{"formula": "Zn3Rh4Fe", "sg": "Pmmm", "xc": "DFT-r2SCAN", "net magnetic moment [μB per formula unit]": 0.00}
{"formula": "GaMnRbF6", "sg": "Imma", "xc": "PBE+U", "magnetic moment [μB per formula unit]": 0.00}
{"formula": "Co3Pt3Ni2", "sg": "Fmmm", "xc": "DFT (LDA)", "remark": "another spin order may be lower", "magnetic moment [μB/formula unit]": 7.99}
{"formula": "cesium nickel trichloride", "sg": "P6_3/mmc", "xc": "DFT-PBEsol", "remark": "other calculations of this phase find no net moment", "M_tot [μB per formula unit]": 2.0}
{"formula": "MnCs2S2", "sg": "Ibam", "xc": "DFT-PBE", "total spin moment [μB per formula unit]": 0.00}
{"formula": "MnVK2F6", "sg": "Fm-3m", "xc": "LAK", "net moment per formula unit [μB]": 2.0}
{"formula": "Cr3KO8", "sg": "C2/m", "xc": "DFT-HSE06", "net magnetic moment [μB/formula unit]": 0.00}
{"formula": "VCdO3", "sg": "I4/mcm", "xc": "DFT-HSE06", "remark": "another spin order may be lower", "total magnetic moment per formula unit [μB]": 1.0}
{"formula": "TiLiKF6", "sg": "P312", "xc": "DFT-r2SCAN", "net moment [μB/formula unit]": 0.00}
{"formula": "Pd2MgLi", "sg": "Fm-3m", "xc": "DFT-PBE", "magnetic moment [μB/formula unit]": 0.00}
{"formula": "Bi5La3O8I4Cl4", "sg": "Pmm2", "xc": "r2SCAN+rVV10", "net magnetic moment [μB/formula unit]": 0.00}
{"formula": "BaZn2Sb2", "sg": "Pnma", "xc": "DFT-r2SCAN", "net moment per formula unit [μB]": 0.00}